Simulation summary

Q: What does r²SCAN+rVV10 give for Sn2Bi2Te5 in P-3m1, no. 164?
A: The nearest neighbours (Bi–Te) is 3.06 Å and the nearest neighbours (Sn–Te) is 3.14 Å.

Task: estimate the r2SCAN result for a dilute Be solute in Ti3N in R-3c, no. 167.
Answer: heat of solution of Be 1.18 eV, heat of solution of Be at saturation 1.57 eV and change of volume by one atom of Be 8.0 Å³

Q: What does r2SCAN give for PtV2TiN in P4/mmm, no. 123?
A: The bulk modulus is 218 GPa.

Q: What does r2SCAN give for La3N2Cl in P63/mmc, no. 194?
A: The plasma frequency is 3.06 eV, the rms Fermi velocity is 4.44 ×10⁵ m/s, the resistivity times mean free path is 24.5 ×10⁻¹⁶ Ω m², the lowest plasma frequency is 0.66 eV, the highest plasma frequency is 3.72 eV and the resistivity times mean free path along best axis is 16.7 ×10⁻¹⁶ Ω m².

Task: estimate the HSE06 result for IrS2O8 in C2/m, no. 12.
Answer: electronic permittivity 3.33, refractive index 1.82, birefringence 0.620, reflectance below the gap 0.085 and electronic polarisability 14.7 Å³ per formula unit

Task: estimate the r2SCAN result for the 99Ru Mössbauer spectrum of MoCrRuPt in Pmmm.
Answer: isomer shift against Ru metal (Ru) -0.05 mm/s, quadrupole coupling (Ru) -0.23 mm/s, field gradient Vzz (Ru) -2.94 ×10²¹ V/m² and field gradient's asymmetry (Ru) 0.89

Task: estimate the r2SCAN result for cryolite-type ScNa3Cl6.
Answer: energy above hull 0.0 meV/atom, cohesive energy 3.75 eV/atom and density 2.31 g/cm³

Task: estimate the r2SCAN result for BiPdSe in P213.
Answer: unscreened plasma energy of free electrons 2.85 eV, sunlight absorbed by an opaque piece 46 %, daylight through a 10 nm film 25 % and mean interband ε2 from 800 to 2500 nm 32

Q: What does r2SCAN give for MoZrO5 in C2/c, no. 15?
A: The density is 3.84 g/cm³, the energy above competing phases is 88 meV/atom and the cohesive energy is 6.35 eV/atom.

Task: estimate the r²SCAN+rVV10 shifted to the HSE06 gap result for Sr2TlKCl6 in R3, no. 146.
Answer: onset of direct absorption at 1 per μm 5.50 eV, calculated onset above band gap 0.02 eV, onset of direct absorption at 10 per μm 5.87 eV, direct absorption at 589 nm 0.00 per μm and efficiency of an ideal solar cell 0.5 μm thick by direct absorption 0.0 %

Task: estimate the r²SCAN+rVV10 result for La2PSe in Pmmn, no. 59.
Answer: resistivity times mean free path along worst axis 32.2 ×10⁻¹⁶ Ω m²

Task: estimate the r2SCAN result for Pd4La3Si2 in C2/m, no. 12.
Answer: bulk modulus 84 GPa

Q: What does r2SCAN give for AlPOSe3 in P1, no. 1?
A: The density is 3.541 g/cm³, the mean distance to the nearest neighbour is 1.920 Å, the lattice constant a is 5.503 Å, the lattice constant b is 5.859 Å, the lattice constant c is 5.914 Å and the mean distance from the O site to its 2 nearest neighbours is 1.669 Å.

Task: estimate the a test of r²SCAN+U+rVV10's magnetic order (no splitting calculated) result for molybdenum(II) bromide in P21/c, no. 14 (remark: not an altermagnet).
Answer: mean altermagnetic splitting in HSE06 0.000 eV

Q: What does r²SCAN+rVV10 give for C9H12BrNO3S in P-1, no. 2?
A: The field gradient Vzz (N) is -12.0 ×10²¹ V/m², the field gradient's asymmetry (N) is 0.06, the quadrupole coupling size (N) is 5.95 MHz, the highest NQR line (N) is 4.55 MHz, the field gradient Vzz (S) is 4.48 ×10²¹ V/m² and the field gradient's asymmetry (S) is 0.29.

Q: What does r²SCAN+rVV10 give for the (10-10) surface of wurtzite ZnS in P63mc?
A: The surface energy is 0.64 J/m2.

Q: What does HSE06 + SOC give for holes in RuMg2Na2H8 in Pbam, no. 55?
A: The highest power factor over relaxation time (300 K) is 7.0 ×10¹⁰ W/(m K² s), the highest power factor over relaxation time (600 K) is 9.0 ×10¹⁰ W/(m K² s) and the highest power factor over relaxation time (900 K) is 9.1 ×10¹⁰ W/(m K² s).

Task: estimate the r2SCAN result for AlMgSc2 in P4/mmm, no. 123.
Answer: states at the Fermi level per eV per atom of its element (Sc 3d) 0.73 and states at the Fermi level per eV per atom of its element (Al 3p) 0.12

Task: estimate the r²SCAN+rVV10 result for amorphous Si0.43Y0.26Al0.24B0.07O1.247N0.312 (remark: a learned potential made the glass).
Answer: harmonic heat capacity (100 K) 0.219 J/(g K), harmonic heat capacity (150 K) 0.347 J/(g K), harmonic heat capacity (200 K) 0.454 J/(g K), harmonic heat capacity (250 K) 0.541 J/(g K), harmonic heat capacity (300 K) 0.612 J/(g K) and harmonic heat capacity (400 K) 0.715 J/(g K)

Task: estimate the r2SCAN result for Zr8C3As2N3 in P-3m1, no. 164.
Answer: formation energy -1.39 eV/atom

Task: estimate the r²SCAN+rVV10 result for titanium tetrafluoride in P21/c, no. 14 (remark: without LO-TO splitting).
Answer: highest zone-center phonon frequency 798 cm-1

Task: estimate the HSE06 result for MoNb5 in Cmmm, no. 65.
Answer: lowest optical phonon at the zone centre (negative if imaginary) 117.5 cm⁻¹

Q: What does HSE06 give for Ni3Hf4P8 in P-4m2, no. 115?
A: The density of states within about 0.4 eV of the Fermi level is 0.241 states/eV per atom.

Task: estimate the PBEsol result for CdSe in P42/mnm (+3.6% shear strain between [110] and [001]).
Answer: lowest optical phonon at the zone centre (negative if imaginary) 12.72 cm⁻¹